First-principles data

[DFT-r2SCAN] CaPd2Ga3 [P6/mmm]: density of states within about 0.2 eV of the Fermi level = 0.450 states/eV per atom
[DFT-r2SCAN] Li3Cd [I4/mmm]: net magnetic moment = 0.00 μB/atom
[r²SCAN with HSE06 band edges] stannite-type Ag2ZnSnS4, strontium atom occupying a silver lattice site: transition level above valence band (+1/0) = 1.32 eV, transition level below conduction band (+1/0) = 0.02 eV
[r²SCAN+rVV10] Au2AsTe [Cm]: mean interband ε2 from 800 to 2500 nm = 19
[DFT-r2SCAN] La2Ir4AgGe3 [P-4m2]: elastic constant (C11) = 209 GPa, elastic constant (C12) = 125 GPa, elastic constant (C13) = 129 GPa, elastic constant (C33) = 215 GPa, elastic constant (C44) = 47.3 GPa, elastic constant (C66) = 55.4 GPa
[DFT-r2SCAN] Sc4V2Al3C3 [C2/c]: mean Bader charge (Sc) = 1.56 e, mean Bader charge (V) = 1.16 e, mean Bader charge (Al) = -0.88 e, mean Bader charge (C) = -1.98 e
[HSEsol] InSiTe3, isolated sheet: theoretical band gap = 1.41 eV
[r²SCAN+U+rVV10] MnTa2F12 [P-1]: energy above hull = 0.0 meV/atom, density = 5.26 g/cm³, formation energy with spin-orbit coupling = -3.395 eV/atom
[DFT-r2SCAN] CaAu2Al3 [C2/m]: elastic constant (C11) = 158 GPa, elastic constant (C12) = 68.3 GPa, elastic constant (C13) = 65.2 GPa, elastic constant (C22) = 149 GPa, elastic constant (C23) = 67.8 GPa, elastic constant (C33) = 127 GPa
[r²SCAN + SOC] BiPtSbO6 [P-31c]: undoped Seebeck coefficient (900 K) = -396 μV/K
[r²SCAN+rVV10] In5GaBi2 [Pbam]: nearest neighbours (In–Ga) = 3.05 Å, nearest neighbours (Ga–Bi) = 3.10 Å, nearest neighbours (In–In) = 3.25 Å
[PET-MAD-S 1.6 (machine-learned potential)] Sn3S2Te [P-3m1]: volume = 27.2 Å³/atom